Computed values

Ti2W3N5 [P-6m2] | SCAN | volume of the unit cell (10 atoms) 99.25 Å³
nitratine (NaNO3) | MACE-MPA-0+D3(BJ) (machine-learned potential) | volume of the unit cell (hexagonal axes) 379.3 Å³ | number of formula units Z 6
cesium titanium tungsten iodide (Cs2TiWI6) [P-3m1, #164] | PBEsol | volume of the unit cell 357.5 Å³ | number of atoms in the cell 10
MgAg2GeSe4 [I-4, #82] | r²SCAN | volume of the unit cell (Z = 2) 413.4 Å³
Ba2N3 [P-1] | r2SCAN+rVV10 | volume of the unit cell 224.7 Å³ | number of formula units Z 2 | volume per atom 22.47 Å³
MoIr3Co2 intermetallic [C2/m, #12] | PBEsol | volume of the unit cell (12 atoms) 157.2 Å³ | volume per atom 13.10 Å³
α-MnSO4 | r²SCAN | volume of the unit cell (24 atoms) 289.7 Å³ | volume per atom 12.07 Å³
ScAuCu intermetallic [P4/mmm, #123] | r2SCAN+SOC | volume of the unit cell (6 atoms) 99.24 Å³ | volume per atom 16.54 Å³
cesium oxide (Cs2O) [Pnma, #62] | PBE | volume of the unit cell (Z = 4) 446.4 Å³
MoRu intermetallic [P-6m2, #187] | PBEsol | volume of the unit cell 28.60 Å³ | number of atoms in the cell 2
Zr2Sn intermetallic [I4/mmm, #139] | r²SCAN | volume of the unit cell 135.0 Å³ | number of atoms in the cell 6
strontium tin sulfide (SrSnS3) [Cmcm, #63] | r²SCAN | volume of the unit cell (20 atoms) 462.2 Å³